When Dy₅(BO₃)₂F₉ (space group C2/c, #15) is calculated with DFT-r2SCAN, the V_zz(B) is 2.89 ×10²¹ V/m², the electric field gradient asymmetry η at the boron nucleus is 0.05, the magnitude of C_Q(B) is 2.84 MHz and the highest pure quadrupole resonance frequency of boron is 1.42 MHz.

When FrCuAmS₃ (space group Cmcm, #63) is calculated with r²SCAN+rVV10, the V_zz(Fr) is 18.5 ×10²¹ V/m², the electric field gradient asymmetry η at the francium nucleus is 0.77, the V_zz(Cu) is -0.58 ×10²¹ V/m², the electric field gradient asymmetry η at the copper nucleus is 0.74, the magnitude of C_Q(Cu) is 3.07 MHz and the highest pure quadrupole resonance frequency of copper is 1.67 MHz.

We ran DFT-r2SCAN on CsTbP₄O₁₂ (space group P2₁, #4) and found that its V_zz(Cs) is -5.57 ×10²¹ V/m², its electric field gradient asymmetry η at the cesium nucleus is 0.76, its magnitude of C_Q(Cs) is 0.462 MHz and its highest pure quadrupole resonance frequency of cesium is 0.093 MHz.

When Zr₆CoCu (space group I4/mmm, #139) is calculated with DFT-r2SCAN, the V_zz(Co) is -2.88 ×10²¹ V/m², the electric field gradient asymmetry η at the cobalt nucleus is 0.00, the magnitude of C_Q(Co) is 29.3 MHz, the highest pure quadrupole resonance frequency of cobalt is 6.27 MHz, the V_zz(Cu) is -1.77 ×10²¹ V/m² and the electric field gradient asymmetry η at the copper nucleus is 0.00.

When Ca4Te2SeS (space group P2/m) is calculated with r²SCAN+rVV10, the V_zz(Se) is -3.29 ×10²¹ V/m², the electric field gradient asymmetry η at the selenium nucleus is 0.36, the V_zz(S) is -1.35 ×10²¹ V/m², the electric field gradient asymmetry η at the sulfur nucleus is 0.39, the magnitude of C_Q(S) is 2.26 MHz and the highest pure quadrupole resonance frequency of sulfur is 1.16 MHz.

We ran r²SCAN+rVV10 on AgTeS₂O₈ (space group C2/m, #12) and found that its V_zz(Ag) is 4.16 ×10²¹ V/m², its electric field gradient asymmetry η at the silver nucleus is 0.24, its V_zz(Te) is -89.7 ×10²¹ V/m², its electric field gradient asymmetry η at the tellurium nucleus is 0.08, its V_zz(S) is -4.56 ×10²¹ V/m² and its electric field gradient asymmetry η at the sulfur nucleus is 0.49.

We ran DFT-r2SCAN on Pu₂RuAg (space group P4/mmm, #123) and found that its V_zz(Ru) is 4.53 ×10²¹ V/m², its electric field gradient asymmetry η at the ruthenium nucleus is 0.00, its magnitude of C_Q(Ru) is 50.4 MHz, its highest pure quadrupole resonance frequency of ruthenium is 15.1 MHz, its V_zz(Ag) is 4.47 ×10²¹ V/m² and its electric field gradient asymmetry η at the silver nucleus is 0.00.

When Cr₉CoB₆ (space group I4/m, #87) is calculated with DFT-r2SCAN, the V_zz(Co) is 4.62 ×10²¹ V/m², the electric field gradient asymmetry η at the cobalt nucleus is 0.00, the magnitude of C_Q(Co) is 46.9 MHz and the highest pure quadrupole resonance frequency of cobalt is 10.1 MHz.

We ran DFT-r2SCAN on La₄AgGa (space group P4/mcc, #124) and found that its V_zz(La) is -19.3 ×10²¹ V/m², its electric field gradient asymmetry η at the lanthanum nucleus is 0.38, its magnitude of C_Q(La) is 96.3 MHz, its highest pure quadrupole resonance frequency of lanthanum is 20.3 MHz, its V_zz(Ag) is -6.43 ×10²¹ V/m² and its electric field gradient asymmetry η at the silver nucleus is 0.00.

We ran DFT-r2SCAN on SrPt₂P₂ (space group P4/nmm, #129) and found that its V_zz(Sr) is -0.99 ×10²¹ V/m², its electric field gradient asymmetry η at the strontium nucleus is 0.00, its magnitude of C_Q(Sr) is 7.31 MHz and its highest pure quadrupole resonance frequency of strontium is 1.22 MHz.

We ran DFT-r2SCAN on Mg₂In (space group Pnma, #62) and found that its V_zz(In) is 4.88 ×10²¹ V/m², its electric field gradient asymmetry η at the indium nucleus is 0.46, its magnitude of C_Q(In) is 91.0 MHz and its highest pure quadrupole resonance frequency of indium is 14.9 MHz.

We ran DFT-r2SCAN on Mn2CoSn (space group Imm2) and found that its V_zz(Co) is -2.79 ×10²¹ V/m², its electric field gradient asymmetry η at the cobalt nucleus is 0.78, its magnitude of C_Q(Co) is 28.3 MHz, its highest pure quadrupole resonance frequency of cobalt is 5.67 MHz, its V_zz(Sn) is -4.49 ×10²¹ V/m² and its electric field gradient asymmetry η at the tin nucleus is 0.30.

When La6PdAg (space group I4/mmm) is calculated with DFT-r2SCAN, the V_zz(Pd) is -2.83 ×10²¹ V/m², the electric field gradient asymmetry η at the palladium nucleus is 0.00, the magnitude of C_Q(Pd) is 45.2 MHz, the highest pure quadrupole resonance frequency of palladium is 13.6 MHz, the V_zz(Ag) is -5.05 ×10²¹ V/m² and the electric field gradient asymmetry η at the silver nucleus is 0.00.

We ran DFT-r2SCAN on Ti2CrIr2AuAl2 (space group P-4m2) and found that its V_zz(Ti) is -0.36 ×10²¹ V/m², its electric field gradient asymmetry η at the titanium nucleus is 0.24, its magnitude of C_Q(Ti) is 2.15 MHz, its highest pure quadrupole resonance frequency of titanium is 0.457 MHz, its V_zz(Cr) is 0.62 ×10²¹ V/m² and its electric field gradient asymmetry η at the chromium nucleus is 0.00.

When A15 Nb₃Rh is calculated with DFT-r2SCAN, the V_zz(Nb) is 9.61 ×10²¹ V/m², the electric field gradient asymmetry η at the niobium nucleus is 0.00, the magnitude of C_Q(Nb) is 74.3 MHz, the highest pure quadrupole resonance frequency of niobium is 12.4 MHz and the V_zz(Rh) is 0.00 ×10²¹ V/m².

We ran DFT-r2SCAN on UFe5Sn (space group Pnma) and found that its V_zz(Sn) is 5.58 ×10²¹ V/m² and its electric field gradient asymmetry η at the tin nucleus is 0.85.